Computed values

HSE06, as a correction to r²SCAN+rVV10 gives a monoclinic GeSiSe₃(001) slab (C2/m) an ionization energy of the lowest-energy surface (HSE06) of 5.39 eV and an E_vac − EC (HSE06) of 3.93 eV.